DFT results

crystal  symmetry  system  theory  result
Ti4CN  I-4m2  -  PBEsol+DMFT  γ 8.484 mJ/(mol K²)
GeV2O6  P-1  -  r2SCAN+U  constant-volume heat capacity (Cv, 50 K) 11.7 J/(mol K); constant-volume heat capacity (Cv, 100 K) 46.8 J/(mol K); constant-volume heat capacity (Cv, 200 K) 117.0 J/(mol K); constant-volume heat capacity (Cv, 298 K) 159.3 J/(mol K); constant-volume heat capacity (Cv, 600 K) 203.4 J/(mol K); constant-volume heat capacity (Cv, 1000 K) 216.9 J/(mol K)
Ir2Co3Rh  Pmm2  -  PBEsol+DMFT  γ 48.024 mJ/(mol K²)
W2Te3Se  Pm  -  r2SCAN+rVV10  phonon entropy at 50 K 25.8 J/(mol K); phonon entropy at 100 K 79.2 J/(mol K); phonon entropy at 200 K 163.2 J/(mol K); phonon entropy at 298 K 219.0 J/(mol K); phonon entropy at 600 K 321.0 J/(mol K); phonon entropy at 1000 K 396.6 J/(mol K)
Ta6FeBi2  P-62m  on the lattice of Ta6FeSb2  PBEsol+DMFT  γ 13.248 mJ/(mol K²)
Co2CrSe4  P-42m  on the lattice of Co2CrS4  PBEsol+DMFT  γ 36.337 mJ/(mol K²)
BaYCo4P4  P4/mmm  -  PBEsol+DMFT  γ 25.95 mJ/(mol K²)
CsAgCl3  I4/mmm  -  r2SCAN+rVV10  energy above the convex hull 0.0 meV per atom; atomization energy per atom 2.99 eV per atom; electronic density of states at the Fermi level N(EF) 0.18 per eV per atom; γ_band 2.15 mJ/(mol K²); crystal density 4.29 g/cm³
PdAgSb4  P4/mmm  -  PBEsol+DMFT  γ 5.574 mJ/(mol K²)
LiBaRh2As2  P-3m1  -  r²SCAN  energy above the convex hull 1 meV per atom; atomization energy per atom 4.25 eV per atom; electronic density of states at the Fermi level N(EF) 0.44 per eV per atom; γ_band 6.18 mJ/(mol K²); crystal density 7.09 g/cm³
PtNi4  Immm  -  PBEsol+DMFT  γ 71.55 mJ/(mol K²)
La12Co5Ga  C2/m  -  r²SCAN  energy above the convex hull 46 meV per atom; atomization energy per atom 4.18 eV per atom; electronic density of states at the Fermi level N(EF) 0.72 per eV per atom; γ_band 30.6 mJ/(mol K²); crystal density 6.79 g/cm³
Tl2MnInO6  P1  -  r²SCAN  energy above the convex hull 92 meV per atom; atomization energy per atom 4.01 eV per atom; electronic density of states at the Fermi level N(EF) 0.06 per eV per atom; γ_band 1.5 mJ/(mol K²); crystal density 8.87 g/cm³; ΔEf with SOC -1.311 eV per atom
Ti4O  Pm-3m  -  PBEsol+DMFT  γ 11.265 mJ/(mol K²)
Rh3Sn(111) slab  Pm-3m  4.5 Å film  PBEsol+DMFT  γ 13.832 mJ/(mol K²)
Ag5MnTe6  C2/m  -  r2SCAN+rVV10  energy above the convex hull 42 meV per atom; atomization energy per atom 2.97 eV per atom; electronic density of states at the Fermi level N(EF) 0.49 per eV per atom; γ_band 13.8 mJ/(mol K²); crystal density 7.75 g/cm³; ΔEf with SOC -0.110 eV per atom